Formula; Space group; Theory; Unit-cell volume (hexagonal axes, 21 atoms) [Å³]; Volume per atom [Å³]
rhombohedral In3GaCo3; R-3m; SevenNet-l3i5 (machine-learned potential); 343.4; 16.35